Task: estimate the r2SCAN result for orthorhombic SrPdZn (Pnma).
Answer: average phonon frequency of the Sr atoms 111 1/cm, average phonon frequency of the Pd atoms 87 1/cm and average phonon frequency of the Zn atoms 119 1/cm

Q: What does r2SCAN+rVV10 give for trigonal InSiTe3 (P-31m)?
A: The average phonon frequency of the In atoms is 93 1/cm, the average phonon frequency of the Si atoms is 333 1/cm and the average phonon frequency of the Te atoms is 99 1/cm.

Task: estimate the r2SCAN+U result for La4MnSi3O13 (P63).
Answer: average phonon frequency of the La atoms 137 1/cm, average phonon frequency of the Mn atoms 165 1/cm, average phonon frequency of the Si atoms 591 1/cm and average phonon frequency of the O atoms 445 1/cm

Task: estimate the r2SCAN result for D019 Fe3Sn (P63/mmc).
Answer: average phonon frequency of the Fe atoms 178 1/cm and average phonon frequency of the Sn atoms 140 1/cm

Q: What does r2SCAN+U give for orthorhombic Ag2FeF5 (Immm)?
A: The average phonon frequency of the Ag atoms is 85 1/cm, the average phonon frequency of the Fe atoms is 276 1/cm and the average phonon frequency of the F atoms is 264 1/cm.

Q: What does r2SCAN give for KLiHfF6 (P-31c)?
A: The average phonon frequency of the K atoms is 124 1/cm, the average phonon frequency of the Li atoms is 335 1/cm, the average phonon frequency of the Hf atoms is 152 1/cm and the average phonon frequency of the F atoms is 281 1/cm.

Task: estimate the r2SCAN+U result for trigonal ordered Ba0.5Sr0.5Fe2O4 (P-31m).
Answer: average phonon frequency of the Ba atoms 72 1/cm, average phonon frequency of the Sr atoms 137 1/cm, average phonon frequency of the Fe atoms 279 1/cm and average phonon frequency of the O atoms 400 1/cm

Task: estimate the r2SCAN result for Ca2BiZrO6 (R3).
Answer: average phonon frequency of the Ca atoms 222 1/cm, average phonon frequency of the Bi atoms 125 1/cm, average phonon frequency of the Zr atoms 214 1/cm and average phonon frequency of the O atoms 356 1/cm

Task: estimate the r2SCAN result for K2PtS2 (Immm).
Answer: average phonon frequency of the K atoms 117 1/cm, average phonon frequency of the Pt atoms 116 1/cm and average phonon frequency of the S atoms 246 1/cm

Q: What does r2SCAN give for tetragonal Ti5AlSb2 (I4/mcm)?
A: The average phonon frequency of the Ti atoms is 210 1/cm, the average phonon frequency of the Al atoms is 313 1/cm and the average phonon frequency of the Sb atoms is 142 1/cm.

Task: estimate the r2SCAN result for orthorhombic Sc4AsTe3 (Cmmm).
Answer: average phonon frequency of the Sc atoms 170 1/cm, average phonon frequency of the As atoms 170 1/cm and average phonon frequency of the Te atoms 109 1/cm

Task: estimate the r2SCAN result for orthorhombic SrIrIn2 (Cmcm).
Answer: average phonon frequency of the Sr atoms 108 1/cm, average phonon frequency of the Ir atoms 94 1/cm and average phonon frequency of the In atoms 112 1/cm

Q: What does r2SCAN give for tetragonal CuScOSe (P4/nmm)?
A: The average phonon frequency of the Cu atoms is 109 1/cm, the average phonon frequency of the Sc atoms is 236 1/cm, the average phonon frequency of the O atoms is 446 1/cm and the average phonon frequency of the Se atoms is 137 1/cm.

Q: What does r2SCAN give for trigonal rubidium hexafluorogermanate?
A: The average phonon frequency of the Rb atoms is 83 1/cm, the average phonon frequency of the Ge atoms is 309 1/cm and the average phonon frequency of the F atoms is 311 1/cm.

Q: What does r2SCAN give for tetragonal CeOsSi (P4/nmm)?
A: The average phonon frequency of the Ce atoms is 103 1/cm, the average phonon frequency of the Os atoms is 135 1/cm and the average phonon frequency of the Si atoms is 325 1/cm.

Task: estimate the r2SCAN result for hexagonal Zr6CuBi2 (P-62m).
Answer: average phonon frequency of the Zr atoms 148 1/cm, average phonon frequency of the Cu atoms 168 1/cm and average phonon frequency of the Bi atoms 104 1/cm

Task: estimate the r2SCAN+rVV10 result for Ba2AgSb (Fm-3m).
Answer: average phonon frequency of the Ba atoms 72 1/cm, average phonon frequency of the Ag atoms 51 1/cm and average phonon frequency of the Sb atoms 86 1/cm

Task: estimate the r2SCAN result for orthorhombic iron pernitride (Pnnm).
Answer: average phonon frequency of the Fe atoms 283 1/cm and average phonon frequency of the N atoms 611 1/cm

Q: What does r2SCAN give for ZnTiN2 (I-42d)?
A: The average phonon frequency of the Zn atoms is 171 1/cm, the average phonon frequency of the Ti atoms is 338 1/cm and the average phonon frequency of the N atoms is 528 1/cm.

Task: estimate the r2SCAN result for rhombohedral ZnScGaO4 (R3m).
Answer: average phonon frequency of the Zn atoms 187 1/cm, average phonon frequency of the Sc atoms 262 1/cm, average phonon frequency of the Ga atoms 251 1/cm and average phonon frequency of the O atoms 454 1/cm

Q: What does r2SCAN give for monoclinic LuCOB (Cm)?
A: The average phonon frequency of the Ca atoms is 228 1/cm, the average phonon frequency of the Lu atoms is 126 1/cm, the average phonon frequency of the B atoms is 905 1/cm and the average phonon frequency of the O atoms is 464 1/cm.

Q: What does r2SCAN give for orthorhombic La3SiN4F (Pnma)?
A: The average phonon frequency of the La atoms is 129 1/cm, the average phonon frequency of the Si atoms is 530 1/cm, the average phonon frequency of the N atoms is 458 1/cm and the average phonon frequency of the F atoms is 207 1/cm.

Q: What does r2SCAN give for monoclinic ZnAsF5 (C2/c)?
A: The average phonon frequency of the Zn atoms is 175 1/cm, the average phonon frequency of the As atoms is 215 1/cm and the average phonon frequency of the F atoms is 284 1/cm.

Q: What does r2SCAN give for monoclinic Ba2Ag(BO3)2 (C2/m)?
A: The arithmetic mean of the phonon frequencies is 429 1/cm, the Debye temperature from the mean phonon frequency is 823 K, the largest gap in the phonon spectrum is 210 1/cm, the vibrational energy at 0 K is 79.8 meV/atom and the specific isochoric heat capacity cv at T = 298 K is 0.389 J g⁻¹ K⁻¹.

Q: What does r2SCAN give for monoclinic ordered In1.75Ga0.25O3 (C2/c)?
A: The average phonon frequency of the In atoms is 177 1/cm, the average phonon frequency of the Ga atoms is 208 1/cm and the average phonon frequency of the O atoms is 434 1/cm.

Q: What does r2SCAN give for monoclinic Pb2WO5 (C2/m)?
A: The average phonon frequency of the Pb atoms is 81 1/cm, the average phonon frequency of the W atoms is 187 1/cm and the average phonon frequency of the O atoms is 401 1/cm.

Q: What does r2SCAN+U give for triclinic Sc2V3O8 (P-1)?
A: The average phonon frequency of the Sc atoms is 281 1/cm, the average phonon frequency of the V atoms is 301 1/cm and the average phonon frequency of the O atoms is 443 1/cm.

Q: What does r2SCAN+U give for trigonal InGaVF6 (P312)?
A: The average phonon frequency of the In atoms is 52 1/cm, the average phonon frequency of the Ga atoms is 250 1/cm, the average phonon frequency of the V atoms is 255 1/cm and the average phonon frequency of the F atoms is 293 1/cm.

Task: estimate the r2SCAN result for orthorhombic SmNiGa2 (Cmmm).
Answer: average phonon frequency of the Sm atoms 96 1/cm, average phonon frequency of the Ni atoms 185 1/cm and average phonon frequency of the Ga atoms 155 1/cm

Task: estimate the r2SCAN result for cubic Ti3Zn3C (Fd-3m).
Answer: average phonon frequency of the Ti atoms 227 1/cm, average phonon frequency of the Zn atoms 170 1/cm and average phonon frequency of the C atoms 532 1/cm

Q: What does r2SCAN give for tetragonal K3FeO2 (P41212)?
A: The average phonon frequency of the K atoms is 116 1/cm, the average phonon frequency of the Fe atoms is 199 1/cm and the average phonon frequency of the O atoms is 307 1/cm.

Q: What does r2SCAN give for rhombohedral Ca3RuO6 (R-3)?
A: The arithmetic mean of the phonon frequencies is 331 1/cm, the Debye temperature from the mean phonon frequency is 635 K, the largest gap in the phonon spectrum is 23 1/cm, the vibrational energy at 0 K is 61.5 meV/atom and the specific isochoric heat capacity cv at T = 298 K is 0.626 J g⁻¹ K⁻¹.